Calculated properties

| Compound | Symmetry | Case | Method | Thermopower S with 1e+18 carriers/cm³ at 600 K [uV/K] | Thermopower S with 1e+19 carriers/cm³ at 600 K [uV/K] | Thermopower S with 1e+20 carriers/cm³ at 600 K [uV/K] | Thermopower S with 1e+21 carriers/cm³ at 600 K [uV/K] |
|---|---|---|---|---|---|---|---|
| antifluorite Mg2Ge | Fm-3m | holes | HSE06 + spin-orbit coupling | 270 | 407 | 228 | 84 |